Computed values

Compound	Symmetry	Case	Method	Remark	Result
CuCN2	Cmcm	-	r2SCAN meta-GGA	-	net spin moment 0.0 μ_B/atom
Bi10O12(SeO4)3	C2	-	r2SCAN meta-GGA	-	εs 30
Ce2AcUO8	Pmmm	-	r2SCAN+U	-	mean Bader atomic volume of cerium 15.5 Å³; mean Bader atomic volume of actinium 19.8 Å³; mean Bader atomic volume of uranium 14.9 Å³; mean Bader atomic volume of oxygen 13.0 Å³
Cu2ZnSiTe2Se2	C2	-	r2SCAN+rVV10	-	V/N 23 A^3/atom
amorphous Ta0.61Mg0.39Ox	-	-	r2SCAN+rVV10	a learned potential made the glass	κ_min (Cahill-Pohl, 300 K) 0.89 W/m·K; Cahill-Pohl minimum thermal conductivity at high temperature 0.99 W/m·K; vL 4.67 km s⁻¹; S-wave velocity 2.43 km s⁻¹
Ba2Zn4SnSi3	P4mm	-	r2SCAN meta-GGA	-	mean Bader atomic volume of barium 25.3 Å³; mean Bader atomic volume of zinc 17.2 Å³; mean Bader atomic volume of tin 28.5 Å³; mean Bader atomic volume of silicon 23.3 Å³
RbK2TbV2O8	P-3m1	-	r2SCAN meta-GGA	-	bulk modulus B 51 GPa
Nd(SO4)Cl	P21/c	-	r2SCAN meta-GGA	-	valence-band separation Ev1 − Ev2 0.00 eV
Ga2Ti5N3	R-3m	-	r2SCAN meta-GGA	-	Drude plasma energy 2.9 eV; r.m.s. band velocity at the Fermi level 0.27 ×10⁶ m/s; N(EF) for both spins 0.54 per eV per atom; Eliashberg coupling constant λ 0.55; electron-phonon coupling parameter for transport 0.53; median phonon energy weighted by α_tr²F(ω)/ω 32 meV
scheelite-type ScVO4	I41/a	-	r2SCAN meta-GGA	-	shear modulus μ 53 GPa; Young's modulus of elasticity 144 GPa
Ca4Ta2O9	P21/c	lanthanum substitutional on calcium (LaCa), 4e position (0.29, 0.5, 0.77), grown under conditions most conducive to this defect	r2SCAN with HSE06 band edges	further charges may be stable	defect formation energy with EF halfway between the VBM and CBM -1.43 eV
Mn5Ru6Si	Immm	-	r2SCAN meta-GGA	-	heat of formation -0.3 eV per atom
GaP on Si(001) with Se incorporated on Si sites at the interface	-	0.84 × 10¹⁴ atoms per square centimeter	r2SCAN meta-GGA	-	segregation energy from bulk Si -0.20 eV
In2Sb3	R-3m	-	r2SCAN+rVV10	-	In 5s projected DOS at the Fermi level (states/eV per In atom) 0.16; In 5p projected DOS at the Fermi level (states/eV per In atom) 0.21; Sb 5s projected DOS at the Fermi level (states/eV per Sb atom) 0.042; Sb 5p projected DOS at the Fermi level (states/eV per Sb atom) 0.33
Na2AgPoF	P4/mmm	-	DFT (PBEsol)	-	N(E) within ~0.4 eV of EF 0.104 states/eV per atom
CaGeO3	C2/c	-	r2SCAN meta-GGA	-	calcium phonon band centre 224 cm⁻¹; germanium phonon band centre 293 cm⁻¹; oxygen phonon band centre 451 cm⁻¹
Sc4Rh2PdSn	R-3m	-	r2SCAN meta-GGA	-	reflectance dip wavelength 530 nm; reflectivity at the dip 31 %
LiYBr4	P2/m	-	r2SCAN+rVV10 shifted to the HSE06 gap	-	static refractive index n(0) 1.86; clamped-ion dielectric permittivity ε(∞) 3.47; refractive index at a wavelength of 589 nm 1.91; static electronic birefringence 0.063; birefringence value (Δn) at λ = 589 nm 0.072; constringence 29
NdSF	P4/nmm	oxygen substitutional on fluorine (OF)	r2SCAN with HSE06 band edges	4f levels left out	(+1/0) defect level above the top of the valence band 0.37 eV; (+1/0) defect level below the bottom of the conduction band 1.78 eV; (0/−1) defect level above the top of the valence band 0.38 eV; (0/−1) defect level below the bottom of the conduction band 1.78 eV
Ni3AlGe	P-1	-	r2SCAN meta-GGA	-	width of the hyperbolic region 0.00 eV; absorptive part ε2 of the interband dielectric function averaged from 800 to 2500 nm 42
Fe6CoPt2Mn	P4mm	-	DFT (PBEsol)	-	mass density 11.76 g cm⁻³; average distance from each atom to its closest neighbor 2.476 Å; lattice parameter a 2.731 Å; c-axis lattice parameter 15.89 Å; average Mn-site bond length (13 nearest neighbors) 2.536 Å
Y2SiTe	P4/mmm	-	DFT-LDA	without LO-TO splitting	ω_max(Γ) 245 cm⁻¹
SrCaS2O8	R-3	-0.8% uniaxial strain along [0001]	r2SCAN meta-GGA	-	electron band mass 0.48 m0
Mg4VO5	R-3m	-	HSE06 hybrid DFT	-	computed E_gap 3.3 eV